Simulation summary

monoclinic Sr<sub>2</sub>Th<sub>3</sub>Hf<sub>5</sub>N<sub>10</sub> (C2/m, No. 12)
functional: DFT-PBEsol
unit-cell volume: 551.2 Å³
number of atoms in the cell: 40

tetragonal tungsten(VI) oxide (P4/nmm, No. 129)
functional: PET-OMat-S (machine-learned potential)
volume of the unit cell: 114.8 Å³
number of formula units Z: 2

orthorhombic zinc oxide (Cmc2<sub>1</sub>, No. 36)
functional: MACE-MPA-0 (machine-learned potential)
unit cell volume: 99.33 Å³
number of formula units Z: 4

hexagonal Sc<sub>2</sub>GaAlO<sub>6</sub> (P-6m2, No. 187)
functional: MACE-MPA-0 (machine-learned potential)
unit cell volume: 109.9 Å³
number of formula units Z: 1
volume per atom: 10.99 Å³

rhombohedral IrNiGe<sub>2</sub>Si<sub>2</sub> (R-3m, No. 166)
functional: DFT-PBEsol
unit cell volume (hexagonal axes, 18 atoms): 274.0 Å³

Na6LiSc14As7S14 (R-3)
functional: r²SCAN+rVV10
conventional cell volume (hexagonal axes, 126 atoms): 2541 Å³

L12 CrPt3 (Pm-3m)
functional: MACE-MPA-0 (machine-learned potential)
cell volume (4 atoms): 60.33 Å³

trigonal In<sub>6</sub>N<sub>2</sub>As<sub>3</sub>Sb (P3m1, No. 156)
functional: PET-MAD-S 1.6 (machine-learned potential)
unit cell volume (Z = 1): 295.3 Å³

rhombohedral SrCu<sub>2</sub>Zn (R-3m, No. 166)
functional: DFT-PBEsol
volume of the unit cell (hexagonal axes): 240.6 Å³
number of formula units Z: 3

tetragonal MgPt<sub>6</sub>Al (P4/mmm, No. 123)
functional: DFT (LDA)
cell volume V: 116.2 Å³
number of atoms in the cell: 8

trigonal K<sub>2</sub>SnSTe<sub>2</sub> (P3m1, No. 156)
functional: DFT-HSE06
unit cell volume (6 atoms): 196.1 Å³

hexagonal barium hydride (P-62m, No. 189)
functional: DFT-PBE
unit cell volume (9 atoms): 165.0 Å³

orthorhombic bromine pentafluoride (Cmc2<sub>1</sub>, No. 36)
functional: r²SCAN+rVV10
volume of the unit cell: 342.7 Å³
number of atoms in the cell: 24

rhombohedral ScIn<sub>3</sub>S<sub>6</sub> (R3, No. 146)
functional: DFT-r2SCAN
unit-cell volume (hexagonal axes): 661.5 Å³
number of atoms in the cell: 30
volume per atom: 22.05 Å³

rhombohedral Cd<sub>5</sub>S<sub>4</sub>Te (R3m, No. 160)
functional: DFT-PBEsol
cell volume (hexagonal axes): 795.3 Å³
number of formula units Z: 3

triclinic KNa<sub>2</sub>Tl<sub>5</sub>Co<sub>4</sub>W<sub>4</sub>O<sub>20</sub> (P1, No. 1)
functional: r²SCAN+U
unit-cell volume: 596.9 Å³
number of formula units Z: 1

zinc-blende copper(I) bromide
functional: HSEsol
unit-cell volume: 177.9 Å³
number of atoms in the cell: 8

tetragonal Li<sub>2</sub>YbErF<sub>8</sub> (I-4, No. 82)
functional: DFT-PBEsol
volume of the conventional unit cell (Z = 2): 275.9 Å³

rhombohedral cadmium metagermanate (R-3c, No. 167)
functional: SevenNet-l3i5 (machine-learned potential)
unit-cell volume (hexagonal axes, 30 atoms): 324.7 Å³

tetragonal PbGeP<sub>2</sub> (I-42d, No. 122)
functional: r²SCAN-L
unit cell volume: 382.3 Å³
number of formula units Z: 4

ErTaO4 (I-4m2)
functional: DFT-PBEsol
unit cell volume (12 atoms): 173.5 Å³
volume per atom: 14.46 Å³

Sc6AsP2Sb2Bi (C2/m)
functional: PET-MAD-S 1.6 (machine-learned potential)
unit cell volume (Z = 2): 539.1 Å³

tetragonal CaNi<sub>4</sub>As<sub>4</sub> (P4/mmm, No. 123)
functional: r²SCAN+rVV10
unit cell volume (Z = 1): 154.7 Å³

layered lithium titanium disulfide (P-3m1, No. 164)
functional: SevenNet-l3i5 (machine-learned potential)
volume of the conventional unit cell: 64.03 Å³
number of formula units Z: 1

Tutton's salt K<sub>2</sub>Zn(SO<sub>4</sub>)<sub>2</sub>·6H<sub>2</sub>O
functional: DFT-r2SCAN
volume of the unit cell: 646.7 Å³
number of formula units Z: 2
volume per atom: 10.43 Å³

Pd2Ag2Al (I4/mmm)
functional: DFT-r2SCAN
unit-cell volume: 155.1 Å³
number of formula units Z: 2

trigonal Ti<sub>3</sub>Ta<sub>3</sub>C<sub>2</sub>N<sub>4</sub> (P3m1, No. 156)
functional: DFT-HSE06
conventional cell volume: 121.7 Å³
number of atoms in the cell: 12

perovskite cadmium metastannate
functional: DFT-r2SCAN
volume of the unit cell (Z = 4): 244.3 Å³
volume per atom: 12.21 Å³

monoclinic HfZr<sub>4</sub>Nb<sub>2</sub>N<sub>7</sub> (C2/m, No. 12)
functional: PET-MAD-S 1.6 (machine-learned potential)
volume of the conventional unit cell (Z = 2): 328.3 Å³

Ca2AuAg (Fm-3m)
functional: DFT (LDA)
unit cell volume (Z = 4): 354.1 Å³
volume per atom: 22.13 Å³

CaCuFe4O8 (R3m)
functional: DFT-PBE
volume of the unit cell (hexagonal axes, 42 atoms): 460.8 Å³
volume per atom: 10.97 Å³

monoclinic RaPa(PO<sub>4</sub>)<sub>2</sub> (C2/c, No. 15)
functional: DFT-r2SCAN
conventional cell volume (48 atoms): 661.4 Å³